Within MS-B86bl, TiTaW4 in Cmmm is found to have a volume of the conventional unit cell of 192.9 Å³ and a number of atoms in the cell of 12.

rhombohedral Au2Eu3 in R-3, no. 148 was studied in r²SCAN, where its volume of the conventional unit cell (hexagonal axes, Z = 9) equals 1337 Å³.

tetragonal CoNb4Ta4 in I4/mmm, no. 139 was studied in PET-OMat-S (machine-learned potential), where its volume of the conventional unit cell equals 314.2 Å³ and its number of atoms in the cell equals 18.

triclinic AuFe8Se15 in P1, no. 1 was studied in r²SCAN, where its volume of the conventional unit cell (Z = 1) equals 470.9 Å³.

CrB-type AlHf was studied in PET-OMAD-S (machine-learned potential), where its volume of the conventional unit cell (8 atoms) equals 148.4 Å³.

orthorhombic AsBa8PSb2 in Amm2, no. 38 was studied in MACE-MPA-0 (machine-learned potential), where its volume of the conventional unit cell (24 atoms) equals 972.5 Å³.

Within GGA-PBE, monoclinic cobalt monogermanide is found to have a volume of the conventional unit cell of 217.1 Å³ and a number of atoms in the cell of 16.

chalcopyrite beryllium silicon nitride was studied in PET-OMat-S+D3(BJ) (machine-learned potential), where its volume of the conventional unit cell (Z = 4) equals 132.7 Å³.